- intermetallic ZnIn₉Bi₂ (P4/mmm): r²SCAN unscreened Drude plasma energy 6.71 eV, smallest eigenvalue of the unscreened plasma frequency tensor 4.06 eV, lowest plasmon excitation energy 11.18 eV, Q_LSP (−ε′/ε″) at 633 nm 1.6, total solar absorptance of an opaque surface 15 %, luminous transmittance T_lum for a 10 nm thin film 14 %
- Ca3RhC4 (C2/m): r²SCAN unscreened Drude plasma energy 2.53 eV, smallest eigenvalue of the unscreened plasma frequency tensor 2.27 eV, lowest plasmon excitation energy 11.29 eV, total solar absorptance of an opaque surface 69 %, luminous transmittance T_lum for a 10 nm thin film 53 %, spectral width of the hyperbolic regime 0.00 eV
- PtBe12 (I4/mmm): r²SCAN unscreened Drude plasma energy 4.19 eV, smallest eigenvalue of the unscreened plasma frequency tensor 3.68 eV, lowest plasmon excitation energy 19.79 eV, total solar absorptance of an opaque surface 49 %, luminous transmittance T_lum for a 10 nm thin film 30 %, spectral width of the hyperbolic regime 0.00 eV
- intermetallic La₂RuAu (Amm2): r²SCAN unscreened Drude plasma energy 3.53 eV, lowest plasmon excitation energy 11.39 eV, total solar absorptance of an opaque surface 43 %, luminous transmittance T_lum for a 10 nm thin film 24 %, spectral width of the hyperbolic regime 0.00 eV, average interband contribution to Im(ε) in the 800–2500 nm range 35
- intermetallic La₂Pd₅Ga₄ (Fmmm): r²SCAN unscreened Drude plasma energy 3.11 eV, smallest eigenvalue of the unscreened plasma frequency tensor 2.81 eV, lowest plasmon excitation energy 12.46 eV, Q_LSP (−ε′/ε″) at 633 nm 0.30, total solar absorptance of an opaque surface 41 %, luminous transmittance T_lum for a 10 nm thin film 37 %
- cerium antimonide Ce₂Sb (I4/mmm): r²SCAN+rVV10 unscreened Drude plasma energy 2.45 eV, smallest eigenvalue of the unscreened plasma frequency tensor 1.17 eV, lowest plasmon excitation energy 13.09 eV, total solar absorptance of an opaque surface 51 %, luminous transmittance T_lum for a 10 nm thin film 35 %, spectral width of the hyperbolic regime 0.00 eV
- GaV₄GeN₂ (P6̄m2): r²SCAN unscreened Drude plasma energy 3.89 eV, smallest eigenvalue of the unscreened plasma frequency tensor 2.62 eV, lowest plasmon excitation energy 16.83 eV, Q_LSP (−ε′/ε″) at 633 nm 0.03, total solar absorptance of an opaque surface 41 %, luminous transmittance T_lum for a 10 nm thin film 28 %
- strontium rhodium silicide SrRhSi₂ (R3̄m): r²SCAN unscreened Drude plasma energy 4.65 eV, smallest eigenvalue of the unscreened plasma frequency tensor 2.67 eV, lowest plasmon excitation energy 15.07 eV, Q_LSP (−ε′/ε″) at 633 nm 0.20, total solar absorptance of an opaque surface 47 %, luminous transmittance T_lum for a 10 nm thin film 51 %
- yttrium copper nickel oxide YCu₃Ni₄O₁₂ (Im3̄): r²SCAN+U unscreened Drude plasma energy 2.56 eV, total solar absorptance of an opaque surface 61 %, luminous transmittance T_lum for a 10 nm thin film 56 %, average interband contribution to Im(ε) in the 800–2500 nm range 14
- calcium zinc germanide Ca₂Zn₅Ge₃ (Ibam): r²SCAN unscreened Drude plasma energy 3.39 eV, smallest eigenvalue of the unscreened plasma frequency tensor 1.90 eV, lowest plasmon excitation energy 13.78 eV, total solar absorptance of an opaque surface 44 %, luminous transmittance T_lum for a 10 nm thin film 18 %, spectral width of the hyperbolic regime 0.00 eV
- intermetallic Lu₂OsAg (Fm3̄m): r²SCAN unscreened Drude plasma energy 5.30 eV, lowest plasmon excitation energy 11.21 eV, Q_LSP (−ε′/ε″) at 633 nm 0.32, total solar absorptance of an opaque surface 43 %, luminous transmittance T_lum for a 10 nm thin film 34 %, average interband contribution to Im(ε) in the 800–2500 nm range 22
- silver titanium selenide Ag₃TiSe₄ (P4̄3m): r²SCAN+rVV10 unscreened Drude plasma energy 2.05 eV, lowest plasmon excitation energy 0.86 eV, spectral width of the transmission window above the plasmon 0.35 eV, total solar absorptance of an opaque surface 77 %, luminous transmittance T_lum for a 10 nm thin film 83 %, average interband contribution to Im(ε) in the 800–2500 nm range 1.5
- GeNbS₂ (P6₃/mmc): r²SCAN unscreened Drude plasma energy 3.97 eV, smallest eigenvalue of the unscreened plasma frequency tensor 2.24 eV, total solar absorptance of an opaque surface 53 %, luminous transmittance T_lum for a 10 nm thin film 35 %, spectral width of the hyperbolic regime 0.31 eV, average interband contribution to Im(ε) in the 800–2500 nm range 13
- SrMgAuGe2 (I-4m2): r²SCAN unscreened Drude plasma energy 4.52 eV, lowest plasmon excitation energy 13.47 eV, total solar absorptance of an opaque surface 51 %, luminous transmittance T_lum for a 10 nm thin film 33 %, spectral width of the hyperbolic regime 0.00 eV, average interband contribution to Im(ε) in the 800–2500 nm range 12
- intermetallic Ca₂Au₃Zn₂ (C2/m): r²SCAN unscreened Drude plasma energy 5.46 eV, smallest eigenvalue of the unscreened plasma frequency tensor 4.58 eV, lowest plasmon excitation energy 9.26 eV, Q_LSP (−ε′/ε″) at 633 nm 1.0, total solar absorptance of an opaque surface 28 %, luminous transmittance T_lum for a 10 nm thin film 33 %
- intermetallic RhPd (P3m1): r²SCAN unscreened Drude plasma energy 5.99 eV, smallest eigenvalue of the unscreened plasma frequency tensor 4.88 eV, lowest plasmon excitation energy 8.55 eV, Q_LSP (−ε′/ε″) at 633 nm 0.98, total solar absorptance of an opaque surface 20 %, luminous transmittance T_lum for a 10 nm thin film 14 %
- gold bismuth antimonide Au₄Bi₃Sb (Pm3̄m): r²SCAN+rVV10 unscreened Drude plasma energy 9.28 eV, lowest plasmon excitation energy 9.44 eV, Q_LSP (−ε′/ε″) at 633 nm 0.81, total solar absorptance of an opaque surface 17 %, luminous transmittance T_lum for a 10 nm thin film 13 %, average interband contribution to Im(ε) in the 800–2500 nm range 26
- yttrium zinc germanide YZn₂Ge₂ (Cmcm): r²SCAN unscreened Drude plasma energy 4.94 eV, smallest eigenvalue of the unscreened plasma frequency tensor 3.38 eV, lowest plasmon excitation energy 15.40 eV, total solar absorptance of an opaque surface 40 %, luminous transmittance T_lum for a 10 nm thin film 18 %, spectral width of the hyperbolic regime 0.00 eV
- manganese aluminum carbide Mn₂AlC (P6₃/mmc): r²SCAN unscreened Drude plasma energy 2.75 eV, smallest eigenvalue of the unscreened plasma frequency tensor 2.12 eV, lowest plasmon excitation energy 13.34 eV, total solar absorptance of an opaque surface 48 %, luminous transmittance T_lum for a 10 nm thin film 21 %, spectral width of the hyperbolic regime 0.00 eV
- lanthanum germanide LaGe₃ (R3̄m): r²SCAN unscreened Drude plasma energy 5.19 eV, smallest eigenvalue of the unscreened plasma frequency tensor 4.14 eV, lowest plasmon excitation energy 14.64 eV, Q_LSP (−ε′/ε″) at 633 nm 0.37, total solar absorptance of an opaque surface 31 %, luminous transmittance T_lum for a 10 nm thin film 22 %
- intermetallic ZrPd₂Pt₅ (Fmmm): r²SCAN unscreened Drude plasma energy 4.08 eV, smallest eigenvalue of the unscreened plasma frequency tensor 3.79 eV, Q_LSP (−ε′/ε″) at 633 nm 0.31, total solar absorptance of an opaque surface 31 %, luminous transmittance T_lum for a 10 nm thin film 13 %, spectral width of the hyperbolic regime 0.00 eV
- La2Ni2Al (Cmmm): r²SCAN unscreened Drude plasma energy 3.86 eV, smallest eigenvalue of the unscreened plasma frequency tensor 2.79 eV, lowest plasmon excitation energy 12.07 eV, Q_LSP (−ε′/ε″) at 633 nm 0.14, total solar absorptance of an opaque surface 39 %, luminous transmittance T_lum for a 10 nm thin film 22 %
- MgNbNi2 (Fm-3m): r²SCAN unscreened Drude plasma energy 4.24 eV, lowest plasmon excitation energy 15.10 eV, total solar absorptance of an opaque surface 44 %, luminous transmittance T_lum for a 10 nm thin film 20 %, average interband contribution to Im(ε) in the 800–2500 nm range 26
- intermetallic PdCuAu₁₄ (P4/mmm): r²SCAN unscreened Drude plasma energy 7.35 eV, Q_LSP (−ε′/ε″) at 633 nm 1.3, total solar absorptance of an opaque surface 24 %, luminous transmittance T_lum for a 10 nm thin film 44 %, spectral width of the hyperbolic regime 0.00 eV, average interband contribution to Im(ε) in the 800–2500 nm range 7.2
- intermetallic Ba₂MgRh₄Sn₃ (P4̄m2): r²SCAN unscreened Drude plasma energy 3.44 eV, smallest eigenvalue of the unscreened plasma frequency tensor 3.18 eV, lowest plasmon excitation energy 11.53 eV, Q_LSP (−ε′/ε″) at 633 nm 0.07, total solar absorptance of an opaque surface 42 %, luminous transmittance T_lum for a 10 nm thin film 27 %
- PdIn (P213): r²SCAN unscreened Drude plasma energy 5.39 eV, lowest plasmon excitation energy 11.63 eV, Q_LSP (−ε′/ε″) at 633 nm 0.42, total solar absorptance of an opaque surface 37 %, luminous transmittance T_lum for a 10 nm thin film 25 %, average interband contribution to Im(ε) in the 800–2500 nm range 28
- intermetallic Y₂Fe₃Ni (R3̄m): r²SCAN unscreened Drude plasma energy 3.42 eV, smallest eigenvalue of the unscreened plasma frequency tensor 3.29 eV, lowest plasmon excitation energy 8.27 eV, Q_LSP (−ε′/ε″) at 633 nm 0.26, total solar absorptance of an opaque surface 40 %, luminous transmittance T_lum for a 10 nm thin film 25 %
- intermetallic Ba₂PdAg₃Bi₄ (P4̄m2): r²SCAN+rVV10 unscreened Drude plasma energy 3.94 eV, smallest eigenvalue of the unscreened plasma frequency tensor 2.47 eV, lowest plasmon excitation energy 10.68 eV, total solar absorptance of an opaque surface 46 %, luminous transmittance T_lum for a 10 nm thin film 33 %, spectral width of the hyperbolic regime 0.00 eV
- tantalum palladium boride TaPdB (Cmcm): r²SCAN unscreened Drude plasma energy 4.62 eV, smallest eigenvalue of the unscreened plasma frequency tensor 2.79 eV, lowest plasmon excitation energy 19.21 eV, total solar absorptance of an opaque surface 44 %, luminous transmittance T_lum for a 10 nm thin film 20 %, spectral width of the hyperbolic regime 0.00 eV
- iridium palladium zinc boride Ir₈PdZnB₆ (Pmmm): r²SCAN unscreened Drude plasma energy 5.36 eV, smallest eigenvalue of the unscreened plasma frequency tensor 2.43 eV, total solar absorptance of an opaque surface 42 %, luminous transmittance T_lum for a 10 nm thin film 29 %, spectral width of the hyperbolic regime 0.00 eV, average interband contribution to Im(ε) in the 800–2500 nm range 27
- intermetallic CaYPd₄Sn₂ (P6̄m2): r²SCAN unscreened Drude plasma energy 5.60 eV, smallest eigenvalue of the unscreened plasma frequency tensor 4.20 eV, lowest plasmon excitation energy 12.42 eV, Q_LSP (−ε′/ε″) at 633 nm 0.58, total solar absorptance of an opaque surface 39 %, luminous transmittance T_lum for a 10 nm thin film 54 %
- intermetallic HfTiNb (C2/m): r²SCAN unscreened Drude plasma energy 3.99 eV, smallest eigenvalue of the unscreened plasma frequency tensor 3.10 eV, lowest plasmon excitation energy 13.05 eV, Q_LSP (−ε′/ε″) at 633 nm 0.23, total solar absorptance of an opaque surface 37 %, luminous transmittance T_lum for a 10 nm thin film 24 %